- Ni4Sn3Sb9 (space group Cm): r2SCAN meta-GGA ωp 2.38 eV, Fermi-surface rms average of vF 4.06 ×10⁵ m/s, ρλ 38.4 ×10⁻¹⁶ Ω m², lowest free-carrier plasma energy 1.96 eV, maximum plasma frequency 2.66 eV, ρλ along the most favorable axis 31.4 ×10⁻¹⁶ Ω m²